Computed values

r²SCAN+U run on Li4FeSnO6 (C2) finished: net spin moment = 0.00 μB per atom
r2SCAN meta-GGA run on orthorhombic MgGeN2 (Pna21) finished: ε_s = 8.7
r²SCAN+rVV10 run on WMoTeS3 (P3m1) finished: calculated E_g (with SOC) = 0.00 eV
r²SCAN+rVV10 run on C7H10O4S2 (Cc) finished: E_hull = 241 meV per atom, cohesive energy of the solid = 4.47 eV atom⁻¹, ρ_calc = 1.60 g/cm³
r2SCAN meta-GGA run on AgBi2SbO6 (R3) finished: average net Bader charge per Ag atom = 0.64 e, average net Bader charge per Bi atom = 1.96 e, average net Bader charge per Sb atom = 2.96 e, average net Bader charge per O atom = -1.26 e
r2SCAN meta-GGA run on CaRuRhC2 (I-4m2) finished: imaginary part of the dielectric constant due to interband transitions at 3 eV = 11, imaginary part of the dielectric constant due to interband transitions at 5 eV = 8.6
r²SCAN+rVV10 shifted to the HSE06 gap run on TlAg2SnBr8 (P-1) finished: static index of refraction (electronic only) = 3.25, ion-clamped dielectric constant = 10.6, refractive index at 589 nm = 1.99, Δn(λ → ∞) = 2.156, Δn at 589 nm = 1.341, direct-transition absorption onset at α = 1 × 10⁴ cm⁻¹ = 0.64 eV
r2SCAN meta-GGA run on Ti5Ta2Al2 (C2/m) finished: intraband plasma frequency = 1.84 eV, root-mean-square Fermi velocity = 1.70 ×10⁵ m/s, ρλ = 27.4 ×10⁻¹⁶ Ω m², min. plasma freq. = 1.47 eV, largest principal plasma frequency = 2.23 eV, ρ_0λ along the best axis = 19.5 ×10⁻¹⁶ Ω m²
HSE06+SOC run on Ca4NF5 (Immm), electrons finished: thermoelectric power (TEP) at 300 K with doping of 1e+18 per cubic centimetre = -412 uV/K, thermoelectric power (TEP) at 300 K with doping of 1e+19 per cubic centimetre = -220 uV/K, thermoelectric power (TEP) at 300 K with doping of 1e+20 per cubic centimetre = -73 uV/K
r2SCAN meta-GGA run on Ca2Mg3Zn3Ge3 (P-62m) finished: heat of formation = -0.45 eV atom⁻¹
r²SCAN+U shifted to the HSE06 gap run on LiNiInF6 (P42nm) finished: static index of refraction (electronic only) = 1.50, ion-clamped dielectric constant = 2.26, refractive index at 589 nm = 1.51, Δn(λ → ∞) = 0.029, Δn at 589 nm = 0.030, Abbe's number = 70
r²SCAN+rVV10 run on BaAcO2Br (I4mm) finished: average net Bader charge per Ba atom = 1.50 e, average net Bader charge per Ac atom = 2.17 e, average net Bader charge per O atom = -1.42 e, average net Bader charge per Br atom = -0.83 e
r2SCAN meta-GGA run on Np(PO4)F (C2/m) finished: magnitude of the Np spin magnetic moment with spin-orbit coupling = 2.47 μ_B
r2SCAN meta-GGA run on MnNiAl12 (Amm2) finished: average net Bader charge per Ni atom = -3.73 e, average net Bader charge per Al atom = 0.62 e
r2SCAN meta-GGA run on Ba2CaMoO6(110) surface (Fm-3m) finished: valence band maximum below the vacuum level = 5.11 eV
r2SCAN meta-GGA run on Cr2Co5Ir (Amm2) finished: magnitude of the Ir spin magnetic moment with spin-orbit coupling = 0.46 μ_B, total spin magnetic moment with spin-orbit coupling = 2.25 μB per formula unit
HISS+SOC run on CsRbPtC2 (P3m1) finished: conduction-band effective mass = 0.41 m₀
r²SCAN+rVV10 run on N2O3 (P212121) finished: elastic tensor component C44 = 7.2 GPa, elastic tensor component C55 = 2.6 GPa, elastic tensor component C66 = 5.5 GPa
r2SCAN meta-GGA run on Bi2Cu2PuO4S2 (I4/mmm) finished: net spin moment = 0.37 μB per atom
r²SCAN+rVV10 run on Ba3SrPd (Pmn21) finished: heat of formation = -0.26 eV atom⁻¹
r²SCAN+U run on Mn3Cr2V(PO4)6 (P1) finished: effective electron mass m*_e (∥ [11−1]) = 0.91 m₀, electron effective mass along a direction 10° from [1−1−1] = 3.3 m₀, electron effective mass along a direction 9° from [1−11] = 4.4 m₀
r2SCAN meta-GGA run on FeCo3 (P-1) finished: on-site magnetic moment m_Fe = 2.96 μ_B
r²SCAN+rVV10 run on SrSn2Te3 (Immm) finished: DOS effective mass m_d* of the conduction band = 0.73 m₀, effective density of states in the conduction band at 300 K = 1.6e+19 per cm³, energy separation to the next conduction band = 0.14 eV, m_h* = 0.16 m₀, effective hole mass for density of states calculations = 0.29 m₀, N_V (300 K) = 3.9e+18 per cm³
r2SCAN meta-GGA run on Mn2GeO6 (P-31m) finished: mean atomic volume = 9.0 Å³/atom